DFT results

amorphous Fe78Si13B9
functional: DFT-r2SCAN
remark: a learned potential made the glass
mass density: 7.07 g/cm³

amorphous Ge–Sb–Se (14 at.% Ge, 53 at.% Sb and 33 at.% Se)
functional: r2SCAN+rVV10
remark: a learned potential made the glass
specific heat capacity in the harmonic approximation at 500 K: 0.244 J/g·K
specific heat capacity in the harmonic approximation at 600 K: 0.245 J/g·K

BaZnS2 (Pnma, No. 62)
functional: r2SCAN+rVV10
energy above the convex hull: 64 meV atom⁻¹
cohesion energy: 4.18 eV atom⁻¹
ρ: 4.31 g/cm³

HfZr2C3 (P-3m1, No. 164)
functional: DFT-r2SCAN
u_rms of Hf along c at 298 K: 0.047 angstrom
298 K rms displacement ⟨u_⊥c²⟩^(1/2) of hafnium atoms: 0.048 angstrom
u_rms of Zr along c at 298 K: 0.048 angstrom
298 K rms displacement ⟨u_⊥c²⟩^(1/2) of zirconium atoms: 0.048 angstrom
u_rms of C along c at 298 K: 0.059 angstrom
298 K rms displacement ⟨u_⊥c²⟩^(1/2) of carbon atoms: 0.059 angstrom

Rb2TeO4 (Ama2, No. 40)
functional: DFT-r2SCAN
energy separation between the two highest valence bands: 0.00 eV

NaAgPtF6 (P312, No. 149)
functional: DFT-HSE06
remark: without LO-TO splitting
ω_max(Γ): 594 cm⁻¹

C12H8N4NiO2 (P21/c, No. 14)
functional: r2SCAN+rVV10
energy above the convex hull: 233 meV atom⁻¹
cohesion energy: 5.33 eV atom⁻¹
ρ: 1.81 g/cm³

CdZnSe2 (P-4m2, No. 115), nickel substituting for zinc (NiZn)
functional: r2SCAN+rVV10 with HSE06 band edges
(0/+) donor level above the valence band: 0.18 eV
(0/+) donor level below the conduction band: 1.66 eV
(-/0) acceptor level above the valence band: 1.76 eV
(-/0) acceptor level below the conduction band: 0.08 eV

Ba3Ag3Sn (C2/m, No. 12)
functional: DFT-r2SCAN
Sn 5p PDOS per atom integrated over occupied states: 3.9
occupied Sn 5p band centre relative to EF: -1.42 eV

Ta4CrSi3 (I4/mcm)
functional: DFT-r2SCAN
upshift of the highest-wavenumber Raman line at 1% compressive linear strain: 20.9 cm⁻¹

NiAg3O6 (Cmmm, No. 65)
functional: CHGNet 0.3.0 (machine-learned potential)
remark: doubtful: it relaxed to a cell whose proportions differ from the given one's by over 8%; without LO-TO splitting
ω_max(Γ): 582 cm⁻¹

amorphous gallium-zinc-oxygen (28.6 at.% Ga, 14.3 at.% Zn and 57.1 at.% O)
functional: r2SCAN+rVV10
remark: a learned potential made the glass; this method failed its lab check; its conductivities tend to be low
κAF(300 K): 0.828 W/(m K)
heat diffusivity at 300 K: 0.317 mm²/s

W2RuAg (Cmmm)
functional: rSCAN
volume: 15 Å3/atom

Au4GaAl3 (P4/mmm, No. 123)
functional: DFT-r2SCAN
volume: 16 Å3/atom

Ru2RhAl3 (P4/mmm, No. 123)
functional: DFT-r2SCAN
real part of the dielectric constant at a wavelength of 633 nm: -1.1
imaginary dielectric function ε2(633 nm): 7.3

La3AsTe2 (P-3m1, No. 164)
functional: r2SCAN+rVV10
C11: 107 GPa
C12: 33.1 GPa
C13: 51.7 GPa
C33: 88.5 GPa
C44: 53.7 GPa
C14: 24.5 GPa

Sb3AsTe3 (R-3m, No. 166)
functional: r2SCAN+rVV10
N(EF) including spin-orbit coupling: 0.03 per eV per atom

Mg2ZrO4 (C2/m)
functional: DFT-r2SCAN
Frohlich constant for electrons: 3.10
electron polaron binding energy Ep: 242 meV
electron effective mass including polaronic renormalisation: 1.9 mₑ
dimensionless Fröhlich hole–phonon coupling constant: 3.80
polaron binding energy Ep (holes): 295 meV
average ħω_LO: 74 meV

BiInSnO6 (P42nm, No. 102)
functional: DFT-r2SCAN
first-order pressure coefficient of the electronic gap: 46.6 meV/GPa
calculated ∂Eg/∂(ln V): -7.95 eV
calculated volume deformation potential of the minimum direct band gap: -7.95 eV
hydrostatic bulk modulus: 171 GPa

ReMoVSe5Te (Cm, No. 8), +5.4% shear, axes [010] and [100]
functional: r2SCAN+D3(BJ)
calculated VBM–CBM gap: 0.6 eV

Ba4Pd2Cu (Cm, No. 8)
functional: DFT-r2SCAN
avg. Bader vol. (Ba): 35.7 Å^3
avg. Bader vol. (Pd): 37.0 Å^3
avg. Bader vol. (Cu): 36.1 Å^3

Kr (Fm-3m, No. 225)
functional: HSE06+BSE
binding energy of the lowest zero-momentum exciton: 2.019 eV
lowest dipole-allowed exciton energy: 6.632 eV
n_BSE(589 nm): 1.479
observed: Kr (solid, Fm-3m): exciton binding energy = 1.53 eV (depends on the exciton model applied), refractive index = 1.367 (at 589 nm, 67 K)

PdAu2 (Immm, No. 71)
functional: DFT-r2SCAN
calculated VBM–CBM gap: 0.0 eV

SnGeSiO6 (P312)
functional: DFT-r2SCAN
ρ: 6.06 g/cm³
decomposition energy ΔEd (compound minus competing phases): 63 meV atom⁻¹
cohesion energy: 5.38 eV atom⁻¹

C12H16NiS8 (P1)
functional: r2SCAN+rVV10
electron effective mass me* at 7° from the (001) normal: 0.37 mₑ
me* at 23° from [1−10]: 4.1 mₑ
electron effective mass me* at 13° from a: 6.8 mₑ

Fe12Mn3Ni (Pm-3m, No. 221)
functional: DFT-PBEsol
c44: 153.5 GPa
maximum local spin moment: 2.189 μB
Poisson's ratio (Hill): 0.311
longitudinal acoustic velocity (polycrystalline average): 6.383 km/s
transverse sound velocity vt of the polycrystalline aggregate: 3.343 km/s
θD^el: 503.9 K

X2-Sc2SiO5 (C2/c, No. 15)
functional: DFT-r2SCAN
volume: 12 Å3/atom

WMoSe4 (P-3m1, No. 164), for T = 300 K
functional: r2SCAN+rVV10
third- to second-order force ratio F3/F2 in percent at classical thermal displacements: 12
% of heat-carrying phonon scattering from 4ph processes: 2
coherence contribution to lattice thermal conductivity in percent: 0.00

Sc2Ge5 (Pmmn)
functional: DFT-r2SCAN
reflectivity (450 nm): 56 %
reflectivity (550 nm): 59 %
reflectivity (633 nm): 65 %
reflectivity (650 nm): 65 %

CaCu2V2O8 (P21/c, No. 14)
functional: DFT-r2SCAN
energy above the convex hull: 17 meV atom⁻¹
cohesion energy: 5.40 eV atom⁻¹
ρ: 3.91 g/cm³

ZrCoZn5 (P4/mmm, No. 123)
functional: DFT-r2SCAN
remark: metallic, and in good metals electrons carry most of the heat
Pugh's ratio B/G: 1.99
longitudinal speed of sound: 4.88 km/s
shear sound velocity: 2.68 km/s
mean acoustic wave velocity: 2.99 km/s
θ_Debye: 354 K
minimum lattice thermal conductivity κ_min: 0.91 W/(m K)

C13H17BrO5S (P21, No. 4)
functional: DFT-HSE06
calculated VBM–CBM gap: 5.1 eV